First-principles data

Calculations on CrP4O11 [P21/c] with r2SCAN+U yield an average Bader volume of Cr of 10.6 Å^3, an average Bader volume of P of 3.0 Å^3 and an average Bader volume of O of 16.7 Å^3.
With r2SCAN with HSE06 band edges, we obtain for nitrogen incorporated on the oxygen sublattice (N_O) in triclinic SrY₂Si₃O₁₀ [P1̄, no. 2] (site 2i at 0.24 0.89 0.49) a full width at half maximum of the emission band at 300 K for electron capture at charge 0 of 0.84 eV.
Calculations on C10H11CdNO8 [P-1] with r2SCAN+rVV10 yield a K/μ of 2.78, a longitudinal wave velocity of 4.18 km s⁻¹, a vt of 2.06 km s⁻¹, a mean sound velocity vm of 2.32 km s⁻¹, a ΘD of 329 K and a κ_min of 1.1 W/(m K).
Calculations on orthorhombic AgPdSbO₄ [Imma, no. 74] with r²SCAN yield an average QTAIM charge of Ag of 0.70 e, an average QTAIM charge of Pd of 0.91 e, an average QTAIM charge of Sb of 2.97 e and an average QTAIM charge of O of -1.14 e.